PBE predicts that CoNiIn [P3m1] (remark: another spin order may be lower) has a net magnetic moment of 1.18 μB per formula unit. r²SCAN gives Li6O(PO4)Cl [F-43m, No. 216] a net magnetic moment of 0.00 μB per formula unit. r2SCAN+U+rVV10 predicts that Co8CrTi4Si16O51 [P1, No. 1] (remark: the magnetic order is undecided) has a net magnetic moment of 24.0 μB per formula unit. r²SCAN predicts that AgTl2CrF6 [Fm-3m, No. 225] (remark: other calculations of this phase find no net moment) has a net magnetic moment of 3.0 μB per formula unit. HSE06 gives NiPO4 [I4_1md, No. 109] (remark: another spin order may be lower) a net magnetic moment of 1.00 μB per formula unit. r²SCAN gives Li4RhIrO6 [C2, No. 5] a net magnetic moment of 0.00 μB per formula unit. r²SCAN predicts that Ni7Hg [Fm-3m] (remark: doubtful; another spin order may be lower) has a net magnetic moment of 4.33 μB per formula unit. HSE06 predicts that Sn6SiO8 [F-43m, No. 216] has a net magnetic moment of 0.00 μB per formula unit. PBEsol gives VMo2C2 [R-3m, No. 166] a net magnetic moment of 0.00 μB per formula unit. PBEsol predicts that Ni7Li3 [C2/m, No. 12] (remark: another spin order may be lower) has a net magnetic moment of 2.94 μB per formula unit. optB86b-vdW gives W4Sb2Se11 [R3, No. 146] a net magnetic moment of 0.00 μB per formula unit. r²SCAN gives HfTi4Ru3 [Im-3m, No. 229] (remark: the magnetic order is undecided) a net magnetic moment of 1.30 μB per formula unit. r²SCAN gives Na4CdFe2SnO8 [C2/m, No. 12] a net magnetic moment of 0.00 μB per formula unit. r²SCAN gives Ni4Rh [I4/m, No. 87] a net magnetic moment of 3.97 μB per formula unit. r2SCAN+rVV10 gives YNbPd2Se5 [P2_1/c, No. 14] (remark: the magnetic order is undecided) a net magnetic moment of 0.00 μB per formula unit. PBE gives spinel CdCr2S4 [Fd-3m] a net magnetic moment of 6.00 μB per formula unit.